First-principles data

compound; symmetry; functional; static refractive index n(0); high-frequency dielectric constant ε_∞; 589 nm refractive index; birefringence Δn at long wavelengths; 589 nm birefringence; Abbe number V_d
SrAlH₅; Pbcm, No. 57; r2SCAN shifted to the HSE06 gap; 2.00; 4.01; 2.07; 0.042; 0.047; 22